DFT results

Compound	Space group	System	Theory	Remark	Substitutional energy [eV]
rhombohedral BFO	R3c, rhombohedral	As_O center, sublattice concentration 1/18	vdW-DF-cx	doubtful: it includes the strain energy of another functional's geometry	4.9
Fe2Al3Si	Fd-3m, cubic	Co_Si center, sublattice concentration 1/4	HSE06	doubtful	-2.3
Zr3AlC2 MAX phase	-	Au_Zr center (6-fold site), sublattice concentration 1/24	HSE06	-	7.2
ilmenite-type LiNbO3	R-3	Fe substituting for Li, 1 in 8	mBEEF	doubtful: it includes the strain energy of another functional's geometry	3.8
Fr2AgTlI6	Fm-3m, cubic	Sn_Tl center, sublattice concentration 1/4	PBEsol	doubtful	-0.9
Th5Pb4	P63/mcm	Cd substituting for Pb (8-fold site), 1 in 16	r2SCAN	-	0.8
BaCu2Ga5	Immm	Ni substituting for Cu, 1 in 8	optPBE-vdW	doubtful: it includes the strain energy of another functional's geometry	-0.6
Na2AgTlF6	R3	In substituting for Tl, 1 in 4	LDA	-	-2.9
Pd5InGe	P4/mmm	Zn substituting for Pd (12-fold site), 1 in 20	r²SCAN+D3(BJ)-ATM+SOC	-	-0.1
CdGa2O4	P-42m	Zn substituting for Ga, 1 in 8	HSE06	doubtful: it includes the strain energy of another functional's geometry	3.9
spinel nickel orthogermanate	-	Sc_Ni center, sublattice concentration 1/8	PBEsol	-	-6.2
NbSn3S8	P3m1, trigonal	Sb_S center (site 3 of 8), sublattice concentration 1/24	r²SCAN+D3(BJ)	doubtful: the cells may differ in a second way, such as a distortion that only some of them made, so their differences needn't come from the stated change	2.6